Simulation summary

Compound; Space group; System; Functional; Remark; Result
Te79S14Sb7 glass; -; -; r²SCAN+rVV10; "a learned potential made the glass; its conductivities tend to be high"; "Cahill–Pohl κ_min at 300 K 0.23 W/m·K; Cahill minimum lattice thermal conductivity κ_min at high temperature 0.24 W/m·K; longitudinal acoustic velocity 2.21 km/s; transverse acoustic velocity 1.15 km/s"
Ir4Ag2B3; No. 38; -; r²SCAN; -; "mean Ir Bader volume 15.6 Å^3; mean Ag Bader volume 16.0 Å^3; mean B Bader volume 6.1 Å^3"
SrV3O7; No. 62; V(2p) photoemission peak, reference: vanadium, in space group 229; r²SCAN; -; initial-state contribution to the core-level shift 1.19 eV
LuRh4B4; No. 142; -; r²SCAN; -; E_form -0.6 eV per atom